DFT results

crystal  symmetry  case  functional  remark  result
Sc2S3 (scandium(III) sulfide)  P-1, no. 2  V(S) defect, site 2i at 0.35 0.22 0.38, in the growth that favours it most  r2SCAN with HSE06 band edges  further charges may be stable  formation energy with Fermi level in mid gap 1.11 eV
Ag2B2SeS3  C2, no. 5  -  DFT (r2SCAN)  -  hole mass (at 23° from the normal to the bc plane) 0.86 m_e; hole mass (along b) 1.1 m_e; hole mass (at 23° from c) 1.5 m_e
CO  P213  -  r2SCAN+rVV10  -  lowest optical phonon at the zone centre (negative if imaginary) 49.38 cm⁻¹
cadmium magnesium selenide (CdMg2Se3)  Immm, no. 71  -  SG4  doubtful  static permittivity 22.0
hP12-WB2  P63/mmc  Bi substituting for W, 1 in 16  r2SCAN+SOC  doubtful: it includes the strain energy of another functional's geometry  substitution energy 8.05 eV
Y3AlVS7  P63  -  r2SCAN shifted to the HSE06 gap  -  calculated onset above band gap 0.42 eV; onset of direct absorption at 10 per μm 3.01 eV; direct absorption at 589 nm 0.00 per μm; efficiency of an ideal solar cell 0.5 μm thick by direct absorption 7.5 %
P-31m BaSb2O6(10-12) covered by P-62m TaN(10-11)  -  -  r2SCAN+rVV10  -  shortest distance across 1.89 Å; interface dipole 0.22 eV
SrMgBi intermetallic  I4/mmm, no. 139  -  DFT (r2SCAN)  -  volume 31.3 Å³ per atom
BeCd3Te3Se  R3m, no. 160  -  Hartree-Fock+SOC  -  energy of mixing from BeCd3Se4 and BeCd3Te4 in the P-43m structure 15.04 meV/atom
Ti3NbFe2  P4/mmm  -  DFT (r2SCAN)  -  elastic constant (C11) 222 GPa; elastic constant (C12) 48.2 GPa; elastic constant (C13) 76.2 GPa; elastic constant (C33) 227 GPa; elastic constant (C44) 71.5 GPa; elastic constant (C66) 44.4 GPa
RbCaBr3 (rubidium calcium bromide)  Pnma, no. 62  conduction electrons  r2SCAN with spin–orbit coupling  -  highest power factor over relaxation time (with a coefficient of at least 100 microvolt per K, 300 K) 2.3 ×10¹⁰ W/(m K² s)
rubidium manganese titanium sulfide (RbMnTiS3)  P-1, no. 2  -  DFT (r2SCAN)  -  electron mass (along a) 0.48 m_e; electron mass (normal to the ab plane) 14 m_e
calcium magnesium metasilicate diopside  -  N(O) defect, site 8f at 0.15 0.02 0.0  r2SCAN with HSE06 band edges  -  unpaired electrons (charge +3) 0.00; unpaired electrons (charge +2) 1; unpaired electrons (charge +1) 0.00; unpaired electrons (charge 0) 1; unpaired electrons (charge -1) 0.00
Sr2Sn  Pnma  interstitial H, in the growth that favours it most  r2SCAN with HSE06 band edges  further charges may be stable  formation energy with Fermi level at valence band top (charge +1) 0.83 eV; formation energy with Fermi level at valence band top (charge -1) 0.92 eV
Zr2Te2Se  P-3m1  -  r2SCAN+rVV10  -  volume 26.7 Å³ per atom
Eu2Ni4GeSi3  P4mm, no. 99  -  DFT (r2SCAN)  -  nearest neighbours (Ni–Si) 2.29 Å; nearest neighbours (Ni–Ge) 2.36 Å; nearest neighbours (Eu–Ge) 3.12 Å; nearest neighbours (Eu–Si) 3.12 Å
Pm-3m TmMg(110)/C2/m NiPS3(001)  -  -  r2SCAN+rVV10 with HSE06 band edges  this method failed a lab check: a barrier's change between two metals on one substrate; 4f levels left out  electron barrier 1.20 eV; hole barrier 1.79 eV
Ga2AlPBi2  Imm2, no. 44  -  DFT (PBEsol)  -  energy of formation -0.03 eV per atom
BaNiB2O5  P1, no. 1  -  r2SCAN+U shifted to the HSE06 gap  -  refractive index at 589 nm (at 26° from a) 1.66; refractive index at 589 nm (at 55° from c) 1.74; refractive index at 589 nm (at 34° from b) 1.76
Co2RhIr2 intermetallic  P-3m1, no. 164  -  DFT (r2SCAN)  -  colour CIELAB (L*) 89; colour CIELAB (a*) 2; colour CIELAB (b*) 2; colour CIELAB (C*) 3
SrLaMnTaO6  Pc, no. 7  -  r2SCAN+U  -  rms displacement along one axis at 298 K (Sr) 0.084 Å; rms displacement along one axis at 298 K (La) 0.079 Å; rms displacement along one axis at 298 K (Mn) 0.075 Å; rms displacement along one axis at 298 K (Ta) 0.060 Å; rms displacement along one axis at 298 K (O) 0.089 Å
FrSc(SeO4)2  P-3, no. 147  F(O) defect, site 2d at 1/3 2/3 0.13, in equilibrium with the phases into which the crystal would decompose  r2SCAN with HSE06 band edges  -  formation energy with Fermi level in mid gap 1.25 eV
Pd4PtZn5  P4/mmm  -  DFT (r2SCAN)  -  interband ε2 (3 eV) 9.3; interband ε2 (5 eV) 6.6
anorthite (CAS2)  P-1, no. 2  N(O) defect, site 2i at 0.01 0.07 0.33  r2SCAN with HSE06 band edges  -  unpaired electrons (charge +3) 0.00; unpaired electrons (charge +1) 0.00; unpaired electrons (charge 0) 1; unpaired electrons (charge -1) 0.00